DFT results

DFT (r2SCAN) run on orthorhombic Zr₂Pt₅Si₃ [Cmc2₁] finished: electronic density of states at the Fermi level N(E_F) = 0.36 per eV per atom
r2SCAN+rVV10 run on Bi [I4/mmm] finished: electronic density of states at the Fermi level N(E_F) = 0.48 per eV per atom
DFT (r2SCAN) run on monoclinic HfTa₅C₅ [C2/m] finished: electronic density of states at the Fermi level N(E_F) = 0.28 per eV per atom
DFT (r2SCAN) run on La2Pd4InSi3 [P-4m2] finished: electronic density of states at the Fermi level N(E_F) = 0.54 per eV per atom
DFT (r2SCAN) run on Ti3Rh2Au3 [P-62m] finished: electronic density of states at the Fermi level N(E_F) = 0.73 per eV per atom
DFT (r2SCAN) run on orthorhombic Y₃MgAgAu₂Al₂ [Amm2] finished: electronic density of states at the Fermi level N(E_F) = 0.55 per eV per atom
DFT (r2SCAN) run on orthorhombic HfPd [Cmcm] finished: electronic density of states at the Fermi level N(E_F) = 0.57 per eV per atom
DFT (r2SCAN) run on Ti6IrAs2 [P-62m] finished: electronic density of states at the Fermi level N(E_F) = 0.67 per eV per atom
DFT (r2SCAN) run on hexagonal Zr₃Pt₂AuZn₃ [P6̄2m] finished: electronic density of states at the Fermi level N(E_F) = 0.58 per eV per atom
DFT (r2SCAN) run on orthorhombic Y₂Zr₅Ir₃ [Cmc2₁] finished: electronic density of states at the Fermi level N(E_F) = 0.96 per eV per atom
DFT (r2SCAN) run on rhombohedral LaCeMg₂Hg₄ [R3̄m] finished: electronic density of states at the Fermi level N(E_F) = 0.48 per eV per atom
DFT (r2SCAN) run on Ag4SnF10 [I4/m] finished: electronic density of states at the Fermi level N(E_F) = 0.39 per eV per atom
r2SCAN+rVV10 run on monoclinic TlAc₄I₅ [C2/m] finished: electronic density of states at the Fermi level N(E_F) = 0.51 per eV per atom
DFT (r2SCAN) run on orthorhombic La₂YMg₂ [Cmmm] finished: electronic density of states at the Fermi level N(E_F) = 0.84 per eV per atom
DFT (r2SCAN) run on tetragonal TiAgAuIn [I4̄m2] finished: electronic density of states at the Fermi level N(E_F) = 0.42 per eV per atom
DFT (r2SCAN) run on CaCu2Ga3 [P6/mmm] finished: electronic density of states at the Fermi level N(E_F) = 0.24 per eV per atom
r2SCAN+rVV10 run on Sr2Au2Bi3 [C2/m] finished: electronic density of states at the Fermi level N(E_F) = 0.27 per eV per atom
DFT (r2SCAN) run on Ba5Pt2Au2 [Cmce] finished: electronic density of states at the Fermi level N(E_F) = 0.46 per eV per atom
DFT (r2SCAN) run on tetragonal YCo₂Sb₂ [P4/nmm] finished: electronic density of states at the Fermi level N(E_F) = 0.52 per eV per atom
DFT (r2SCAN) run on cubic ScFe₂ [Fd3̄m] finished: electronic density of states at the Fermi level N(E_F) = 0.63 per eV per atom
DFT (r2SCAN) run on SrAgIn2 [R3m] finished: electronic density of states at the Fermi level N(E_F) = 0.35 per eV per atom
DFT (r2SCAN) run on marcasite CoS₂ finished: electronic density of states at the Fermi level N(E_F) = 0.33 per eV per atom
DFT (r2SCAN) run on rhombohedral Ti₂CAs [R3m] finished: electronic density of states at the Fermi level N(E_F) = 0.65 per eV per atom
DFT (r2SCAN) run on YCu2GaAl [Imm2] finished: electronic density of states at the Fermi level N(E_F) = 0.48 per eV per atom